BaAg2SiS4 in I222; r²SCAN; frequency of the highest polar LO mode: 536 cm⁻¹
SrIn3Bi3 in P2_1/m; r2SCAN+rVV10; nearest-neighbour In–Bi distance: 3.04 angstrom; smallest indium–indium separation d_min: 3.08 angstrom; smallest bismuth–bismuth separation d_min: 3.11 angstrom; nearest-neighbour Sr–Bi distance: 3.45 angstrom
Sb8Se9S3 in P-1; r2SCAN+rVV10; u_rms(Sb) along a at 298 K: 0.123 angstrom; rms displacement of Sb along the b axis at 298 K: 0.147 angstrom; 298 K rms displacement ⟨u_c²⟩^(1/2) of antimony atoms: 0.130 angstrom; u_rms(Se) along a at 298 K: 0.115 angstrom; rms displacement of Se along the b axis at 298 K: 0.119 angstrom; 298 K rms displacement ⟨u_c²⟩^(1/2) of selenium atoms: 0.124 angstrom
ZnGaAlO4 in Imma, Ga monovacancy; HSE06; (3−/2−) charge transition level above the VBM: 2.32 eV; (3−/2−) charge transition level below the CBM: 2.78 eV